Compound  Symmetry  Case  Functional  Wavenumber below which vibrational modes carry 50% of the heat current [1/cm]  Wavenumber below which vibrational modes carry 90% of the heat current [1/cm]
defect chalcopyrite HgAl₂S₄  -  at 300 K  r2SCAN  29  131
BTe  R-3m  at 600 K  r2SCAN+rVV10  90  146